Computed values

With r²SCAN, we obtain for a 1L-MoSe2 channel with an a-Al2Mg2O5 dielectric (remark: a learned potential made the glass; this method failed its lab check) a density of the dielectric of 2.834 g/cm³ and an insulator's high-frequency relative permittivity ε∞ of 2.681.